* monoclinic Pb3WO6 [P21/c, no. 14]: DFT-r2SCAN ρ_calc 9.75 g/cc, signed distance to the hull of all other phases (positive above) 66 meV per atom, energy of cohesion 5.03 eV atom⁻¹
* Ge2STe [R3m], +0.75% biaxial strain in the (0001) plane: rev-vdW-DF2 C11 93.74 GPa, C12 28.32 GPa, C13 23.16 GPa, C33 40.18 GPa, C44 20.90 GPa